{"formula": "RuAs", "sg": "Pnma", "xc": "r2SCAN meta-GGA", "spin polarization of the current (negative for minority spin) [%]": 0.00, "lowest plasma frequency ωp along any direction [eV]": 1.55, "largest principal value of the plasma frequency tensor [eV]": 2.26, "ρλ product [10⁻¹⁶ Ω m²]": 53.6, "ρ × λ (best axis) [10⁻¹⁶ Ω m²]": 44.3, "resistivity–mean free path product along the least favorable axis [10⁻¹⁶ Ω m²]": 61.7}
{"formula": "tin arsenide (Sn4As)", "sg": "R-3m", "xc": "r2SCAN meta-GGA", "spin polarization of the current (negative for minority spin) [%]": 0.00, "lowest plasma frequency ωp along any direction [eV]": 5.57, "largest principal value of the plasma frequency tensor [eV]": 6.90, "ρλ product [10⁻¹⁶ Ω m²]": 13.4, "ρ × λ (best axis) [10⁻¹⁶ Ω m²]": 11.9, "resistivity–mean free path product along the least favorable axis [10⁻¹⁶ Ω m²]": 17.7}
{"formula": "rock-salt yttrium arsenide", "sg": "Fm-3m", "xc": "r2SCAN meta-GGA", "spin polarization of the current (negative for minority spin) [%]": 0.00, "lowest plasma frequency ωp along any direction [eV]": 1.72, "largest principal value of the plasma frequency tensor [eV]": 1.72, "ρλ product [10⁻¹⁶ Ω m²]": 102.7, "ρ × λ (best axis) [10⁻¹⁶ Ω m²]": 102.7, "resistivity–mean free path product along the least favorable axis [10⁻¹⁶ Ω m²]": 102.7}